DFT results

Rb2AgPbCl6 (P21/c)
functional: r2SCAN+rVV10
electrons per atom (filled shells, Pb 6p): 1.4
electrons per atom (filled shells, Cl 3p): 5.6
band centre from the Fermi level (filled shells, Cl 3p): -2.58 eV